DFT results

orthorhombic Ca₃LaGe₂ (space group Pmc2₁) was studied in r2SCAN, where its shear modulus equals 23.4 GPa, its Young's modulus equals 59.3 GPa, its Poisson ratio equals 0.27, its density equals 3.91 g/cm³, its hydrostatic bulk modulus equals 42.2 GPa and its universal anisotropy index equals 0.20.

orthorhombic PbSi₇C₂ (space group Imm2) was studied in PBEsol, where its density of states within about 0.2 eV of the Fermi level equals 0.214 states/eV per atom.

orthorhombic Mn₅Co₆As (space group Immm) was studied in r²SCAN with spin–orbit coupling, where its spin magnetisation equals 1.85 T.

Within PBEsol, InGaF6 (space group R-3) is found to have a static permittivity of 6.4.

Within HSE06, triclinic PbHfSe₃ (space group P1̄) (remark: doubtful: two programs disagree under PBEsol) is found to have a volume of 29.5 Å³/atom.

Within r²SCAN+rVV10, scheelite-type CaMoO4 (space group I41/a) is found to have a net moment of 0.00 μB/atom.

Within r²SCAN with spin–orbit coupling, Co2Ni5Pd2 (space group C2/m) is found to have an orbital moments (spins along b, Co) of 0.079 μB.

hexagonal Ti₂Al (101̄0) (space group P6̄2m) (slab thickness = 8.7 Å) was studied in SG4 (remark: doubtful: it includes the strain energy of another functional's geometry), where its surface energy equals 1.98 J/m2.

hexagonal close-packed zinc metal was studied in r2SCAN, where its rms displacement at 298 K (Zn, c) equals 0.154 Å and its rms displacement at 298 K (Zn, perpendicular to c) equals 0.091 Å.

Within r²SCAN shifted to the HSE06 gap, Pm2O3 (space group C2/m) (remark: 4f levels left out) is found to have an onset of direct absorption at 1 per μm of 5.50 eV, a theoretical onset above band gap of 0.32 eV, an onset of direct absorption at 10 per μm of 5.94 eV, a direct absorption at 589 nm of 0.00 per μm and an efficiency of an ideal solar cell 0.5 μm thick by direct absorption of 0.0 %.

Within r2SCAN, Pd8AlGe2 (space group Immm) is found to have a net moment of 0.00 μB/atom.

Within PBEsol+DMFT, TiCo5 (space group F-43m) (+1.5% biaxial strain in the (001) plane) is found to have a largest lasting moment of a d shell in the paramagnet of 1.323 μB, a largest instantaneous moment of a d shell of 1.760 μB and a mass enhancement of the quasiparticles of 2.469.